Within r2SCAN+rVV10, CuPt-ordered In2AsP [R3m] is found to have a total magnetic moment of 0.00 μB/formula unit.

Ca3Ni2O5 [Immm] was studied in r2SCAN meta-GGA, where its magnetic moment equals 0.00 μB per formula unit.

MnCoSe2 [P-4m2] was studied in r2SCAN+SOC (remark: other calculations of this phase find no net moment), where its total magnetic moment equals 5.75 μB/formula unit.

Within DFT (PBEsol), Al2MnCu [P4/mmm] (remark: other calculations of this phase find no net moment) is found to have a total magnetic moment of 2.2 μB per formula unit.

Within r2SCAN meta-GGA, HfTiNi6 [P63/mmc] is found to have a total spin moment of 0.00 μB/formula unit.

Within r2SCAN meta-GGA, Ni6O7 [P-1] (remark: the magnetic order is undecided) is found to have a magnetic moment per formula unit of 0.00 μB.

Hf2Rh [I4/mcm] was studied in DFT (PBE), where its magnetic moment equals 0.00 μB per formula unit.

Within r2SCAN meta-GGA, Sr6(O2)7 [P21/m] is found to have a net magnetic moment of 0.50 μB per formula unit.

Within r2SCAN+rVV10, Y2MgSe4 spinel is found to have a net moment per formula unit of 0.00 μB.

Within r2SCAN+rVV10, Rb8In27Sb19 [R3] is found to have a net moment of 0.00 μB/formula unit.

CsCdSb [P4/nmm] was studied in r2SCAN meta-GGA, where its net moment equals 0.00 μB/formula unit.

CaNiSi2O6 clinopyroxene was studied in PBE+U (remark: other calculations of this phase find no net moment), where its magnetic moment equals 2.0 μB/formula unit.